{"formula": "triclinic Sb2Si15As16S15", "sg": "P1", "xc": "rev-vdW-DF2", "unit cell volume [Å³]": 1136, "number of formula units Z": 1}
{"formula": "tetragonal OsRbCsO4", "sg": "I-4", "xc": "CHGNet 0.3.0+D3(BJ) (machine-learned potential)", "cell volume V (Z = 2) [Å³]": 383.9}
{"formula": "monoclinic Co3Dy2Ge5", "sg": "C2/c", "xc": "DFT-PBE", "cell volume V [Å³]": 652.4, "number of formula units Z": 4, "volume per atom [Å³]": 16.31}
{"formula": "tetragonal PdTh2C2", "sg": "I4/mmm", "xc": "DFT-r2SCAN", "cell volume [Å³]": 183.7, "number of atoms in the cell": 10}
{"formula": "triclinic Ga5Os3Y4", "sg": "P-1", "xc": "DFT-r2SCAN", "unit cell volume (12 atoms) [Å³]": 219.6}
{"formula": "NpCr2Ge2", "sg": "I4/mmm", "xc": "DFT-r2SCAN", "cell volume (10 atoms) [Å³]": 180.8}
{"formula": "IrRhCo2", "sg": "P3m1", "xc": "SevenNet-l3i5 (machine-learned potential)", "cell volume V (4 atoms) [Å³]": 51.20}
{"formula": "monoclinic Al2SeSTe", "sg": "Cc", "xc": "DFT-PBEsol", "volume of the conventional unit cell (20 atoms) [Å³]": 527.0}
{"formula": "monoclinic ordered Al0.5Ga1.5PBi", "sg": "C2", "xc": "DFT-HSE06", "unit cell volume (16 atoms) [Å³]": 406.7}
{"formula": "Mo3Se2Te4", "sg": "P3m1", "xc": "r²SCAN+rVV10", "cell volume V (Z = 1) [Å³]": 221.6}
{"formula": "RhPdAl2", "sg": "Fm-3m", "xc": "DFT-r2SCAN", "volume of the conventional unit cell [Å³]": 219.7, "number of atoms in the cell": 16}
{"formula": "RhTe2", "sg": "Pnma", "xc": "DFT-r2SCAN", "unit cell volume [Å³]": 291.6, "number of atoms in the cell": 12}
{"formula": "trigonal Sc2GaB3Sb6", "sg": "P3m1", "xc": "PET-MAD-S 1.6 (machine-learned potential)", "unit-cell volume [Å³]": 282.5, "number of atoms in the cell": 12, "volume per atom [Å³]": 23.54}
{"formula": "orthorhombic In3YN4", "sg": "Pmmm", "xc": "DFT-PBEsol", "unit cell volume [Å³]": 104.2, "number of atoms in the cell": 8, "volume per atom [Å³]": 13.03}
{"formula": "trigonal ordered In0.5Ga1.5BN3", "sg": "P3m1", "xc": "DFT-PBEsol", "volume of the conventional unit cell [Å³]": 121.7, "number of atoms in the cell": 12}
{"formula": "Zn3HgSeTe3", "sg": "R3m", "xc": "DFT-PBEsol", "unit cell volume (hexagonal axes) [Å³]": 675.7, "number of formula units Z": 3}